{"formula": "Ca2MnNbO6", "sg": "P21/m", "xc": "DFT-HSE06", "theoretical bandgap energy [eV]": 2.36}
{"formula": "BaIrAl₆", "sg": "P4/mmm", "xc": "DFT-r2SCAN", "real part of the dielectric function at 633 nm": -0.65, "imaginary part of the dielectric constant at a wavelength of 633 nm": 12}
{"formula": "(01-1) BaTi₁₀O₂₀ surface", "sg": "P-1", "case": "terminated by Ba over 5 O, from the bulk band edges", "xc": "r2SCAN+U", "E_vac − E_VBM [eV]": 3.90}
{"formula": "La₃WO₆Cl₃", "sg": "P6₃/m", "case": "calculated at 600 K", "xc": "DFT-r2SCAN", "third-order anharmonic force in classically sampled thermal configurations as a percent of the harmonic force": 20, "100 × τ_4ph⁻¹/τ_total⁻¹ for heat-carrying modes": 9, "off-diagonal contribution to lattice thermal conductivity in percent": 22}
{"formula": "K2Ag4S3", "sg": "C2/m", "case": "Sr on Ag's site, site 4i at 0.48 0 0.87", "xc": "DD-RSH-CAM", "E(+1/0) - E_VBM [eV]": 1.26, "E_CBM - E(+1/0) [eV]": 0.02}
{"formula": "LiFeI₄", "sg": "P2/m", "xc": "HSEsol", "maximum local spin moment [μ_B]": 3.900}
{"formula": "Zn2TiO4", "sg": "P4322", "xc": "DFT-r2SCAN", "conduction-band effective mass parallel to the ab plane [m_0]": 2.4, "me* along c [m_0]": 1.6}
{"formula": "CuMnIn₄S₈", "sg": "R3m", "xc": "DFT-r2SCAN", "principal EFG component Vzz at the Cu site [×10²¹ V/m²]": -0.15, "EFG asymmetry parameter η at the Cu site": 0.00, "magnitude of the Cu quadrupole coupling constant [MHz]": 0.777, "frequency of the uppermost Cu NQR line [MHz]": 0.388, "principal EFG component Vzz at the Mn site [×10²¹ V/m²]": 0.76, "EFG asymmetry parameter η at the Mn site": 0.00}
{"formula": "Ba₂H₃Br", "sg": "P-3m1", "xc": "DFT-r2SCAN", "mean vibrational wavenumber of the Ba sublattice [1/cm]": 86, "mean vibrational wavenumber of the H sublattice [1/cm]": 740, "mean vibrational wavenumber of the Br sublattice [1/cm]": 82}
{"formula": "PrGdZn₂As₂O₂", "sg": "P4mm", "xc": "DFT-HSE06", "remark": "4f levels left out", "theoretical Eg (direct) [eV]": 1.67}
{"formula": "TiSnPtS₆", "sg": "R3", "xc": "PET-OMAD-S+D3(BJ) (machine-learned potential)", "remark": "doubtful: it relaxed to a cell whose proportions differ from the given one's by over 8%", "softest optical mode frequency at q = 0 (negative if unstable) [1/cm]": -57.36}
{"formula": "PbNi(SeO₃)₂", "sg": "Cmc2₁", "xc": "DFT-HSE06", "largest sphere-integrated Ni moment magnitude [μ_B]": 1.72}
{"formula": "rock-salt CdO(100) covered by InSe(0001) (P6₃/mmc)", "xc": "r2SCAN+rVV10 with HSE06 band edges", "VBO (film − the substrate) [eV]": -0.138, "CBO (film − the substrate) [eV]": 0.105}
{"formula": "SrGe₂O₅", "sg": "Cmce", "xc": "DFT-r2SCAN", "pressure dependence ∂νi/∂P of the highest-frequency vibration [cm-1/GPa]": 3.9, "mode Grüneisen parameter γ(ω_max)": 0.51, "bulk modulus of elasticity [GPa]": 117}
{"formula": "Ag2SiO3", "sg": "P212121", "case": "+0.75% biaxial strain in the (001) plane", "xc": "DFT-HSE06", "theoretical Eg^dir [eV]": 2.067}
{"formula": "Sr₄NiZn₃", "sg": "Pmm2", "xc": "DFT-r2SCAN", "reflection dip wavelength λ_dip [nm]": 390, "reflectance at the dip minimum [%]": 49}